Computed values

r2SCAN+rVV10 gives P-3m1 Tm2O2S(0001) on C2/c Y2SiO5(20-1) a work of separation of 1.53 J m-2, a minimum interfacial distance of 1.77 angstrom and an interfacial dipole of -0.287 eV. r2SCAN+rVV10 predicts that the ScNiSb(110) (F-43m)/Y3TaO7(100) (C222_1) interface has a work of separation of 1.37 J m-2, a minimum interfacial distance of 1.97 angstrom and an interfacial dipole of 2.31 eV. r2SCAN+rVV10 gives the AlGaAs2(100) (P-4m2) [zincblende (110)]/AgInS2(110) (I-42d) interface a work of separation of 1.63 J m-2, a minimum distance across the interface of 2.27 angstrom and an interfacial dipole of -0.14 eV. r2SCAN+rVV10 predicts that the TaSi2(0001) (P6_422)/Cu(100) (Fm-3m) interface, fit 4 has a work of separation of 3.40 J m-2, a minimum interfacial distance of 2.29 angstrom and a contact potential of -0.397 eV. r2SCAN+rVV10 gives the GeSe(001) (Pnma)/SrO(100) (Fm-3m) interface a work of separation of 0.806 J m-2, a minimum interfacial distance of 1.88 angstrom and an interfacial dipole of 2.39 eV. r2SCAN+rVV10 gives the LuNbO4(110) (C2/c)/PtS(110) (P4_2/mmc) interface a work of separation of 0.909 J m-2, a minimum interfacial distance of 2.07 angstrom and an interfacial dipole of -2.40 eV. r2SCAN+rVV10 predicts that I-4 BAsO4(100) on Fm-3m BaSe(100) has a work of separation of 0.365 J m-2, a minimum interfacial distance of 2.52 angstrom and an interfacial dipole of 1.62 eV. r2SCAN+rVV10 gives the BeTe(110) (F-43m)/BaSnO3(110) (Pm-3m) interface, fit 4 a work of separation of 1.12 J m-2, a minimum interfacial distance of 1.49 angstrom and an interfacial dipole of 0.222 eV. r2SCAN+rVV10 predicts that the TbZn(100) (Pm-3m)/AlN(10-10) (P6_3mc) interface, fit 2 (remark: this method failed a lab check: work of separation) has a work of separation of 2.29 J m-2. r2SCAN+rVV10 gives the PtTe(0001) (R-3m)/TaRu(101) (P4/mmm) interface a work of separation of 1.98 J m-2, a minimum interfacial distance of 2.62 angstrom and a contact potential of 0.09 eV. r2SCAN+rVV10 predicts that the CoB(110) (Pnma)/WC(10-11) (P-6m2) interface has a work of separation of 5.04 J m-2, a minimum interfacial distance of 1.67 angstrom and a contact potential of 0.953 eV. r2SCAN+rVV10 predicts that the Ag(111) (Fm-3m)/UO2F2(0001) (R-3m) interface (remark: this method failed a lab check: work of separation) has a work of separation of 0.507 J m-2. r2SCAN+rVV10 gives the CaGe2O5(010) (P-1)/BiOF(001) (P4/nmm) interface a work of separation of 0.729 J m-2, a minimum interfacial distance of 2.29 angstrom and an interfacial dipole of 0.598 eV. r2SCAN+rVV10 predicts that the IrO2(110) (P4_2/mnm)/Ag2BaSnS4(001) (I222) interface (remark: this method failed a lab check: work of separation) has a work of separation of 1.38 J m-2. r2SCAN+rVV10 predicts that the Cs2HgO2(101) (I4/mmm)/RbTmO2(10-14) (R-3m) interface has a work of separation of 0.515 J m-2, a minimum interfacial distance of 2.85 angstrom and an interfacial dipole of -0.798 eV. r2SCAN+rVV10 gives Pnma GdAlO3(110) on P42/mnm TiO2(101) a work of separation of 2.22 J m-2, a minimum interfacial distance of 1.79 angstrom and an interfacial dipole of -0.573 eV.